Calculated properties

With DFT-r2SCAN, we obtain for Zr2FeCo (P4/mmm) a volume of the conventional unit cell of 65.64 Å³ and a number of formula units Z of 1.
Calculations on Ga2SbSe (R-3m) with DFT-PBEsol yield a volume of the conventional unit cell (hexagonal axes, 12 atoms) of 259.0 Å³ and a volume per atom of 21.58 Å³.
With r²SCAN+U, we obtain for SrMn2O4 (P21/m) a volume of the conventional unit cell (Z = 2) of 186.3 Å³ and a volume per atom of 13.31 Å³.
Calculations on MgCuZn (Imma) with MACE-MPA-0 (machine-learned potential) yield a volume of the conventional unit cell of 184.8 Å³ and a number of formula units Z of 4.
With DFT (LDA), we obtain for MnCoPt3Ni3 (P-4m2) a volume of the conventional unit cell (8 atoms) of 96.56 Å³.
Calculations on KLaFe4O8 (P-31m) with r²SCAN+U yield a volume of the conventional unit cell of 204.8 Å³ and a number of atoms in the cell of 14.
With DFT-PBEsol, we obtain for BaCu10P4 (C2/m) a volume of the conventional unit cell of 828.6 Å³ and a number of atoms in the cell of 60.
Calculations on Rb2PbSe2O8 (R-3m) with DFT-r2SCAN yield a volume of the conventional unit cell (hexagonal axes) of 636.7 Å³, a number of formula units Z of 3 and a volume per atom of 16.33 Å³.
Calculations on Cs2ClBr (P4/mmm) with PET-MAD-S 1.6 (machine-learned potential) yield a volume of the conventional unit cell of 183.2 Å³ and a number of formula units Z of 1.
Calculations on PbCrPaO6 (P312) with DFT-r2SCAN yield a volume of the conventional unit cell (9 atoms) of 116.2 Å³ and a volume per atom of 12.91 Å³.
With DFT (LDA), we obtain for Au3Ga (Pm-3m) a volume of the conventional unit cell of 66.05 Å³, a number of formula units Z of 1 and a volume per atom of 16.51 Å³.
Calculations on Ta2VMn3 (P63/mmc) with DFT-r2SCAN (remark: doubtful) yield a volume of the conventional unit cell of 168.6 Å³, a number of formula units Z of 2 and a volume per atom of 14.05 Å³.
With DFT-PBEsol, we obtain for TiNi3 (P63/mmc) a volume of the conventional unit cell of 90.04 Å³, a number of atoms in the cell of 8 and a volume per atom of 11.25 Å³.
Calculations on Cd4SSe2Te (Amm2) with DFT-PBEsol yield a volume of the conventional unit cell of 458.5 Å³ and a number of formula units Z of 2.
With r²SCAN+rVV10, we obtain for HfZrSe3S3 (Pm) a volume of the conventional unit cell of 175.9 Å³ and a number of formula units Z of 1.
Calculations on GeBi2STe3 (Imm2) with SevenNet-0 (machine-learned potential) yield a volume of the conventional unit cell of 459.3 Å³, a number of formula units Z of 2 and a volume per atom of 32.81 Å³.
With DFT-PBEsol, we obtain for Ru2P (Fm-3m) a volume of the conventional unit cell of 165.2 Å³ and a number of formula units Z of 4.
With DFT-r2SCAN, we obtain for In3GaNAs3 (Cm) a volume of the conventional unit cell of 374.6 Å³ and a number of formula units Z of 2.
With DFT-PBEsol, we obtain for HfZr2AlC (Cmc21) a volume of the conventional unit cell of 349.0 Å³, a number of atoms in the cell of 20 and a volume per atom of 17.45 Å³.
With r²SCAN+rVV10, we obtain for RbLiZnPo2 (I-4m2) a volume of the conventional unit cell of 312.2 Å³ and a number of atoms in the cell of 10.
Calculations on HfFe4Pd (F-43m) with r²SCAN+rVV10 yield a volume of the conventional unit cell of 324.7 Å³ and a number of formula units Z of 4.
With DFT-r2SCAN, we obtain for MnSb2 (I4/mcm) a volume of the conventional unit cell (12 atoms) of 264.1 Å³ and a volume per atom of 22.01 Å³.
With DFT-r2SCAN, we obtain for NaY3Sc4Si3Te (P4/nmm) a volume of the conventional unit cell of 571.2 Å³ and a number of atoms in the cell of 24.
Calculations on Al3B2Sb5 (I-4m2) with PET-MAD-S 1.6 (machine-learned potential) yield a volume of the conventional unit cell of 491.0 Å³, a number of formula units Z of 2 and a volume per atom of 24.55 Å³.